- amorphous Si66B34 oxynitride with 59% N: r2SCAN+rVV10 (remark: a learned potential made the glass) harmonic heat capacity (100 K) 0.200 J/(g K), harmonic heat capacity (150 K) 0.355 J/(g K), harmonic heat capacity (200 K) 0.499 J/(g K), harmonic heat capacity (250 K) 0.628 J/(g K), harmonic heat capacity (300 K) 0.740 J/(g K), harmonic heat capacity (400 K) 0.915 J/(g K)
- delafossite LaCuO2, free carriers (electrons): HSE06 + SOC Seebeck coefficient at 900 K (doping 1e+18 per cm³) -705 μV/K, Seebeck coefficient at 900 K (doping 1e+19 per cm³) -507 μV/K, Seebeck coefficient at 900 K (doping 1e+20 per cm³) -311 μV/K, Seebeck coefficient at 900 K (doping 1e+21 per cm³) -135 μV/K
- Cs2HfCl8 [No. 12]: r2SCAN + SOC r2SCAN gap with the coupling 3.07 eV
- NbCuGeSi [No. 129]: r2SCAN meta-GGA interband ε2 (0.5 eV) 36, interband ε2 (0.75 eV) 28, interband ε2 (1 eV) 24, interband ε2 (1.25 eV) 19, interband ε2 (1.5 eV) 19, interband ε2 (2 eV) 29
- BaCuSbSe3 [P21/m]: r2SCAN+rVV10 gap slope with pressure 65.0 meV/GPa, calculated gap slope with log volume -2.99 eV, calculated least direct gap slope with log volume -3.19 eV, hydrostatic bulk modulus 46.0 GPa
- TiS2 (titanium disulfide) [No. 166], interstitial H: the study of a defect (r2SCAN+rVV10, against HSE06's band edges) defect's formation energy in mid-gap, under the growth that favours it 0.66 eV
- NaCuUS3 [No. 63]: r2SCAN meta-GGA energy above hull 0.0 meV/atom, cohesive energy 4.63 eV/atom, density 5.37 g/cm³, formation energy with spin-orbit coupling -1.417 eV/atom
- MgIrP(010) [No. 14], slab thickness = 7.7 Å: v2-sregTM work function 4.34 eV
- GaAlPSb [No. 25], +2% biaxial strain parallel to (010): DFT (PBEsol) lowest optical phonon at the zone centre (negative if imaginary) 74.24 cm⁻¹, mean lattice thermal conductivity at 300 K 22.45 W/(m K), mean lattice thermal conductivity at 300 K with a single isotope of each element 22.99 W/(m K)
- Ca2CoRhN2 [No. 47]: r2SCAN meta-GGA largest spin moment within a sphere 1.53 μB
- Y3In3HfSe8 [No. 166], for T = 300 K: r2SCAN+rVV10 lattice thermal conductivity (a) 0.94 W/(m K), lattice thermal conductivity (b) 0.94 W/(m K), lattice thermal conductivity (c) 0.48 W/(m K)
- Cs2Hg3S4 [No. 72]: vdW-DF2 formation energy -0.58 eV/atom